compound & symmetry & case & functional & remark & substitution energy [eV] \\
\hline
MgLaCuGa & F-43m & Cd substituting for Mg, 1 in 8 & PET-OMAD-S (machine-learned potential) & - & 0.06 \\
Cs$_{2}$AgBiBr$_{6}$ & #139 & I substitutional on Br, 1 in 18 & PBEsol & - & 0.43 \\
NbTe4 & C2/c & Rh substituting for Nb, 1 in 6 & MS0 & doubtful: it includes the strain energy of another functional's geometry & 2.17 \\
HfV$_{3}$Al$_{2}$C$_{2}$ & #156 & Ti substitutional on vanadium (site 3 of 3), 1 in 12 & PBEsol & - & -0.40 \\
CsAlTe$_{2}$ & #5 & Sb substitutional on Te (4-fold site), 1 in 16 & MACE-MPA-0 (machine-learned potential) & doubtful: it relaxed to a cell whose proportions differ from the given one's by over 8% & 1.14 \\
W$_{3}$MoCrN$_{5}$ & #156 & Ta substitutional on W (site 2 of 3), 1 in 12 & LDA & doubtful: it includes the strain energy of another functional's geometry & -2.22 \\
Ga2PAs & Pm & Se substituting for P (site 1 of 4), 1 in 8 & PET-OMat-S (machine-learned potential) & - & 0.05 \\
Ba$_{3}$SrNb$_{2}$O$_{9}$ & #164 & H substitutional on O (6-fold site), 1 in 18 & PBEsol & - & 4.65 \\
Sn$_{6}$GeSi$_{5}$ & #6 & Sb substitutional on Sn (site 3 of 6), 1 in 12 & LDA & - & 0.40 \\
LaPtPdIn & R3m & Cd substituting for In, 1 in 8 & PBEsol & - & 0.39 \\
InAsS$_{3}$ & - & Si substitutional on As in a sheet, 1 in 4 & PBEsol & - & -0.37 \\
α-FeSi$_{2}$ & - & Be substitutional on Si, 1 in 16 & r²SCAN & - & -0.06 \\
Cu$_{4}$Zn$_{8}$Sn & #12 & Hg substitutional on Zn (14-fold site), 1 in 16 & PET-MAD-S 1.6 (machine-learned potential) & - & 0.52 \\
GeGa2O4 & Ama2 & Al substituting for Ga, 1 in 12 & PET-OMat-S (machine-learned potential) & - & -2.91 \\
La$_{5}$Ni$_{2}$Sb & #69 & Si substitutional on Sb, 1 in 4 & SOGGA & doubtful: it includes the strain energy of another functional's geometry & 0.83 \\
SiO2 & P6322 & Nb substituting for Si, 1 in 12 & HSE06 & doubtful: it includes the strain energy of another functional's geometry & 2.33 \\
Zr2WMoS8 & Pmm2 & Se substituting for S (next to 2 Mo and 1 Zr), 1 in 16 & HSE06+D3(BJ) & - & 0.32 \\
Al$_{6}$P$_{3}$AsSb$_{2}$ & #156 & Hg substitutional on Al (site 4 of 6), 1 in 18 & PBEsol & doubtful & 0.93 \\
Heusler LiNi2Ge & Fm-3m & Cu substituting for Ni, 1 in 16 & PBEsol & - & 0.42 \\
ilmenite-type CdSnO$_{3}$ & - & Si substitutional on O, 1 in 24 & PBEsol & - & 4.91 \\
HfZrCu$_{6}$ & #25 & Au substitutional on Cu (site 3 of 4), 1 in 24 & optB88-vdW & doubtful: it includes the strain energy of another functional's geometry & -0.47 \\
1T-TiSe$_{2}$ & - & Ca substitutional on Ti, 1 in 9 & r²SCAN & doubtful: it includes the strain energy of another functional's geometry & 1.21 \\
LaAu$_{4}$ZnAl$_{2}$ & #166 & Sn substitutional on Zn, 1 in 4 & MS1 & doubtful: it includes the strain energy of another functional's geometry & 1.02 \\